Formula; Space group; Case; Functional; Remark; Result
orthorhombic RbFeCl4; Pnma; -; r²SCAN+U+rVV10; -; "electrons per atom (filled shells, Rb 4p) 6.0; band centre from the valence band top (filled shells, Rb 4p) -8.53 eV; electrons per atom (filled shells, Fe 3d) 5.8; band centre from the valence band top (filled shells, Fe 3d) -5.11 eV; electrons per atom (filled shells, Cl 3p) 5.6; band centre from the valence band top (filled shells, Cl 3p) -1.33 eV"
Pt6Zn5Ge; Immm; -; DFT (r2SCAN); -; states at Fermi level with spin-orbit coupling 0.27 per eV per atom
orthorhombic V2O5; Pmmn; O vacancy (Vac_O), site 4e at 0.25 0.1 0.49; r²SCAN+rVV10 with HSE06 band edges; further charges may be stable; "zero phonon line (hole capture at charge +1) 2.47 eV; relaxation energy (hole capture at charge +1) 0.63 eV; mean phonon energy (hole capture at charge +1) 94 meV; lower bound on the Huang Rhys factor (hole capture at charge +1) 6.7; classical barrier to nonradiative capture (hole capture at charge +1) 1.34 eV; emission peak if radiative (hole capture at charge +1) 1.84 eV"
triclinic Ag3Ga2Al4; P-1; -; DFT (r2SCAN); -; "electrons per atom (filled shells, Al 3p) 2.2; band centre from the Fermi level (filled shells, Al 3p) -4.47 eV"
tetragonal NiAu; P4/nmm; at 8 GPa; PET-OMat-S (machine-learned potential); -; volume 13.7 Å³/atom
orthorhombic Cu2AsTeSe2; Cmc21; -; DFT (r2SCAN); -; formation energy -0.09 eV/atom
Cs2K2HgAs2; R-3m; neutral As vacancy, 28-atom cell; r²SCAN+D3(BJ)-ATM; -; "theoretical widest gap near the Fermi level 1.190 eV; theoretical gap between filled and empty levels 0.000 eV"
Ba2TmInSe5; Cmc21; -; r²SCAN+rVV10; 4f moments left out; net magnetic moment 0.00 μB/atom
RbHo2Cu3S5; Cmcm; -; DFT (r2SCAN); -; "elastic constant (C44) 26.2 GPa; elastic constant (C55) 31.8 GPa; elastic constant (C66) 37.5 GPa"
orthorhombic Zn2SnO4(001) [spinel (100)]/tetragonal Cu2CdSiTe4(001) interface; -; -; r²SCAN+rVV10; -; shortest distance across 1.90 Å
tetragonal ZrO2; -; Zr-site Mo (Mo_Zr), in the growth that favours it most; r²SCAN with HSE06 band edges; -; formation energy with Fermi level in mid gap 0.58 eV
rhombohedral GaS; R3m; -; r²SCAN+rVV10 and r²SCAN; -; "largest longitudinal e 0.16 C/m²; largest longitudinal d 1.9 pC/N; largest shear d 3.6 pC/N; size of hydrostatic d 0.5 pC/N; largest longitudinal g 23.7 mV m/N; largest thickness coupling k2 0.2 %"